Computed values

r2SCAN gives Pd8Ge2Si (C2/m) an energy above the convex hull of 27 meV per atom, a cohesive energy of 4.61 eV/atom, a total DOS at the Fermi energy of 0.33 per eV per atom, a bare Sommerfeld coefficient of 8.7 mJ/(mol K²) and a calculated density of 10.4 g/cc. r2SCAN predicts that DyNi₂Si₂ (I4/mmm) has an energy above the convex hull of 0.0 meV per atom, a total DOS at the Fermi energy of 0.60 per eV per atom, a bare Sommerfeld coefficient of 7.10 mJ/(mol K²) and a calculated density of 7.59 g/cc. r2SCAN predicts that Cu₇Mg₂Y₃ (R3̄m) has an energy above the convex hull of 95 meV per atom, a cohesive energy of 3.72 eV/atom, a total DOS at the Fermi energy of 0.63 per eV per atom, a bare Sommerfeld coefficient of 17.8 mJ/(mol K²) and a calculated density of 6.16 g/cc. r2SCAN predicts that GdS₂ (P2₁/c) has a S_vib at 50 K of 9.3 J/(mol K), a S_vib at 100 K of 30.0 J/(mol K), a S_vib at 200 K of 66.9 J/(mol K), a S_vib at 298 K of 93.3 J/(mol K), a S_vib at 600 K of 143.4 J/(mol K) and a S_vib at 1000 K of 180.9 J/(mol K).